We ran r²SCAN on YRhGa₆ in P4/mmm, no. 123 and found that its ΔE_hull is 45 meV atom⁻¹, its cohesive energy per atom is 3.83 eV atom⁻¹, its Fermi-level density of states is 0.28 per eV per atom, its unrenormalized Sommerfeld coefficient γ0 is 5.20 mJ/(mol K²) and its crystallographic density Dx is 7.04 g cm⁻³.

When ErOs₂Si₂ in I4/mmm, no. 139 is calculated with r²SCAN (remark: 4f levels left out), the ΔE_hull is 0.0 meV atom⁻¹, the Fermi-level density of states is 0.52 per eV per atom, the unrenormalized Sommerfeld coefficient γ0 is 6.10 mJ/(mol K²), the crystallographic density Dx is 12.2 g cm⁻³ and the energy of formation including the spin-orbit interaction is -0.786 eV atom⁻¹.

We ran r²SCAN on Co₃Pt₅ in P4/mmm, no. 123 and found that its constant-pressure heat capacity at 300 K is 200.0 J/(mol K), its specific heat c at T = 300 K is 0.174 J g⁻¹ K⁻¹ and its Cel is 4.0 J/(mol K).

When ZnInGaTeSe₃ in P1, no. 1 is calculated with r²SCAN+rVV10, the isochoric molar heat capacity at 50 K is 67.2 J/(mol K), the isochoric molar heat capacity at 100 K is 121.8 J/(mol K), the isochoric molar heat capacity at 200 K is 157.5 J/(mol K), the isochoric molar heat capacity at 298 K is 166.6 J/(mol K), the isochoric molar heat capacity at 600 K is 172.2 J/(mol K) and the isochoric molar heat capacity at 1000 K is 173.6 J/(mol K).

When InBPAs in Pmm2, no. 25 is calculated with PBEsol, the minimum optical phonon frequency ω_min at the Γ point (imaginary modes negative) is 78.81 cm⁻¹, the coefficient of linear expansion at 300 K averaged over the three principal axes is 4.303 10⁻⁶/K, the mean Gruneisen parameter ⟨γ⟩ (300 K) is 0.607, the Cp at 300 K is 84.68 J/(mol K) and the absolute entropy at 298.15 K is 103.20 J/(mol K).

We ran r²SCAN on Hf3Pt5 in P4/mmm and found that its ΔE_hull is 19 meV atom⁻¹, its cohesive energy per atom is 7.11 eV atom⁻¹, its Fermi-level density of states is 0.38 per eV per atom, its unrenormalized Sommerfeld coefficient γ0 is 7.12 mJ/(mol K²), its crystallographic density Dx is 17.99 g cm⁻³ and its energy of formation including the spin-orbit interaction is -1.144 eV atom⁻¹.

We ran r²SCAN on Hf₃ZrO₈ in I4̄2m, no. 121 and found that its S_vib(50 K) is 20 J/(mol K), its S_vib(100 K) is 67 J/(mol K), its S_vib(200 K) is 162 J/(mol K), its S_vib(298 K) is 244 J/(mol K), its S_vib(600 K) is 422 J/(mol K) and its S_vib(1000 K) is 568 J/(mol K).

We ran r²SCAN on HfW2O8 in P213 and found that its S_vib(50 K) is 33 J/(mol K), its S_vib(100 K) is 87 J/(mol K), its S_vib(200 K) is 185 J/(mol K), its S_vib(298 K) is 260 J/(mol K), its S_vib(600 K) is 419 J/(mol K) and its S_vib(1000 K) is 551 J/(mol K).